With r2SCAN with HSE06 band edges, we obtain for F incorporated on the S sublattice (F_{S}) in CaHfS₃ (Pnma, no. 62) (site 4c at 0.47 0.25 0.62) a transition level above valence band (+1/0) of 2.33 eV and a transition level below conduction band (+1/0) of 0.01 eV. With r2SCAN+rVV10, we obtain for AgMgZn₂Se₄ (I-42m, no. 121) (at 300 K) (remark: metallic, and in good metals electrons carry most of the heat; the lattice part leaves out scattering by electrons, so may be too high) a lattice thermal conductivity (a) of 2.0 W/(m K), a lattice thermal conductivity (b) of 2.0 W/(m K) and a lattice thermal conductivity (c) of 2.2 W/(m K). Calculations on CaMg₂Zn₃ (P6₃/mmc, no. 194) with r²SCAN yield a states at the Fermi level per eV per atom of its element (Ca 3d) of 0.64 and a states at the Fermi level per eV per atom of its element (Zn 3d) of 0.005. With r²SCAN, we obtain for the Zr₃Sc/a-ZrO₂ interface (remark: a learned potential made the glass) a work function of the parted electrode of 3.316 eV and a unrelaxed work of separation of 4.303 J/m². Calculations on Sr2FeSbO6 (P21/c) (at 300 K) with r2SCAN+U yield a lattice thermal conductivity within one 100 nm grain (a) of 2.6 W/(m K), a lattice thermal conductivity within one 100 nm grain (b) of 2.8 W/(m K) and a lattice thermal conductivity within one 100 nm grain (c) of 2.5 W/(m K). With r²SCAN, we obtain for RhPdZn₆ (P4/mmm, no. 123) an electrons per atom (filled shells, Rh 4d) of 8.9, a band centre from the Fermi level (filled shells, Rh 4d) of -2.51 eV, an electrons per atom (filled shells, Pd 4d) of 9.6, a band centre from the Fermi level (filled shells, Pd 4d) of -3.63 eV, an electrons per atom (filled shells, Zn 3d) of 10 and a band centre from the Fermi level (filled shells, Zn 3d) of -7.78 eV. Calculations on ZnSeO₄ (I4₁/a, no. 88) (+0.75% uniaxial strain along [100]) with r2SCAN+D4 yield a calculated band gap of 2.76 eV. Calculations on Mn₃Ti₃Sn₂O₁₆ (Cm, no. 8) with r2SCAN+U yield a gap slope with pressure of 33.4 meV/GPa, a calculated gap slope with log volume of -4.52 eV, a calculated least direct gap slope with log volume of -4.94 eV, a log moment slope with log volume of 0.41 and a hydrostatic bulk modulus of 136 GPa. Calculations on In₂Al₂NSb₃ (P3m1, no. 156) with GGA-PBEsol yield a lowest optical phonon at the zone centre (negative if imaginary) of 26.52 cm⁻¹. Calculations on HoVB₄ (Pbam, no. 55) with r²SCAN yield a permittivity at 633 nm (ε1) of 5.6 and a permittivity at 633 nm (ε2) of 17. With r²SCAN, we obtain for Zr4C2BiP (P-6m2) an interband ε2 (0.5 eV) of 44, an interband ε2 (0.75 eV) of 45, an interband ε2 (1 eV) of 45, an interband ε2 (1.25 eV) of 43, an interband ε2 (1.5 eV) of 28 and an interband ε2 (2 eV) of 17. With r²SCAN, we obtain for InAs (Pa-3, no. 205) a Vickers hardness (empirical estimate) of 4.719 GPa, a longitudinal speed of sound in a polycrystal of 4.020 km/s, a transverse speed of sound in a polycrystal of 2.276 km/s and an elastic Debye temperature of 254.0 K. In experiments on InAs (F-43m), the Vickers hardness is 350 kgf/mm² (single crystal, 298 K, approximate, weakly orientation dependent), the longitudinal speed of sound is 4.2 km/s and the transverse speed of sound is 2.35 km/s. In experiments on InAs (zinc blende, F-43m), the Debye temperature is 247 K.